DFT results

At the r2SCAN level, Pt7SnSi2 (I4/mmm) shows an average interband ε₂ between 800 and 2500 nm of 34.

According to r2SCAN, Al2 B2 Cr1 Mo1 (Amm2) has an average interband ε₂ between 800 and 2500 nm of 16.